Calculated properties

* Cu2ZnSnSeS3 (P1), F on S's site, site 1a at 0.86 0.87 0.23, in the growth that favours it most: r2SCAN with HSE06 band edges (remark: further charges may be stable) formation energy with Fermi level in mid gap 1.25 eV
* monoclinic As3 Ge1 In1 Zn1 (Cm), point defect Co_Zn, in the growth environment that most promotes this defect: r2SCAN+rVV10 with HSE06 band edges formation energy with Fermi level in mid gap 1.05 eV
* orthorhombic Hg3 Rb2 S4 (Ibam), point defect V_Hg, Wyckoff position 8g (0, 0.34, 0.25), chemical potential limit giving the lowest defect formation energy: r2SCAN+rVV10 with HSE06 band edges (remark: further charges may be stable) formation energy with Fermi level in mid gap 0.93 eV
* stannite CuZn₂InS₄ (I4̄2m), point defect Li_Zn, in the growth environment that most promotes this defect: r2SCAN with HSE06 band edges (remark: further charges may be stable) formation energy with Fermi level in mid gap 0.14 eV
* orthorhombic In1 Mg2 N4 P1 (Pmn2₁), point defect Li_Mg, atomic chemical potentials pinned by the products of host decomposition: r2SCAN with HSE06 band edges (remark: further charges may be stable) formation energy with Fermi level in mid gap 1.00 eV
* 3R-WSe₂, point defect V_W, in the growth environment that most promotes this defect: r2SCAN+rVV10 with HSE06 band edges (remark: further charges may be stable) formation energy with Fermi level in mid gap 3.21 eV
* triclinic Al2 Ru3 Si3 (P1̄), point defect P_Si, 2i site, fractional coordinates 0.46, 0.58, 0.65, growth regime where this defect forms most readily: r2SCAN with HSE06 band edges (remark: further charges may be stable) formation energy with Fermi level in mid gap 1.04 eV
* delafossite CuGaO2 (R-3m), Ga vacancy, in the growth that favours it most: r2SCAN with HSE06 band edges (remark: further charges may be stable) formation energy with Fermi level in mid gap 2.78 eV
* rock-salt ScN (Fm3̄m), point defect Mg_Sc, in the growth environment that most promotes this defect: r2SCAN with HSE06 band edges formation energy with Fermi level in mid gap 0.73 eV
* monoclinic As2 S1 Se2 (C2/m), point defect V_Se, 4i site, fractional coordinates 0.48, 0, 0.72, growth regime where this defect forms most readily: r2SCAN+rVV10 with HSE06 band edges (remark: further charges may be stable) formation energy with Fermi level in mid gap 1.07 eV
* hexagonal Mo2 S3 Se1 (P6̄m2), point defect V_S, Wyckoff position 2g (0, 0, 0.31), chemical potential limit giving the lowest defect formation energy: r2SCAN+rVV10 with HSE06 band edges formation energy with Fermi level in mid gap 1.78 eV
* monoclinic Lu2 O11 Ti4 (C2/c), point defect V_O, 8f (0.13, 0.2, 0.95), growth conditions giving the lowest defect formation energy: r2SCAN with HSE06 band edges (remark: further charges may be stable) formation energy with Fermi level in mid gap -0.57 eV